Simulation summary

- cubic IrBa2S6 (Fm-3m, no. 225): r2SCAN volume of the conventional unit cell 814.8 Å³, number of formula units Z 4
- In2SeS (P-6m2): LDA volume of the conventional unit cell 216.5 Å³, number of formula units Z 2
- rock-salt ZrC (Fm-3m, no. 225): PBE volume of the conventional unit cell (8 atoms) 104.3 Å³
- monoclinic Se2S (C2, no. 5): r²SCAN+rVV10 volume of the conventional unit cell 156.4 Å³, number of formula units Z 2
- rhombohedral Zn3MnS2Te2 (R-3m, no. 166): PBEsol volume of the conventional unit cell (hexagonal axes, Z = 3) 464.2 Å³
- monoclinic KRbGe2Cl6 (P2_1, no. 4): r²SCAN+rVV10 volume of the conventional unit cell 554.8 Å³, number of formula units Z 2, volume per atom 27.74 Å³
- monoclinic Si2CGe (Cm, no. 8): PET-OMat-S (machine-learned potential) volume of the conventional unit cell 242.6 Å³, number of atoms in the cell 16
- hexagonal Y2O2S (P-3m1, no. 164): PET-OMat-S+D3(BJ) (machine-learned potential) volume of the conventional unit cell (5 atoms) 80.93 Å³
- rhombohedral PtRh3Ba8 (R-3m, no. 166): r²SCAN+rVV10 volume of the conventional unit cell (hexagonal axes) 1492 Å³, number of formula units Z 3
- monoclinic ZrLi2O3 (C2/c, no. 15): BLYP volume of the conventional unit cell (24 atoms) 259.4 Å³
- rhombohedral ordered Ge0.5Sn0.5C (R3m, no. 160): PBE volume of the conventional unit cell (hexagonal axes, 12 atoms) 177.8 Å³, volume per atom 14.82 Å³
- monoclinic CdTi5 (P2/m, no. 10): PBEsol volume of the conventional unit cell 102.5 Å³, number of formula units Z 1